DFT results

Q: What does r2SCANh give for Y₂O₂(O₂) (C2/m)?
A: The magnetization M is 0.00 μ_B/atom.

Task: estimate the r²SCAN result for La₂Mg₄CoIr (Amm2).
Answer: magnetization M 0.00 μ_B/atom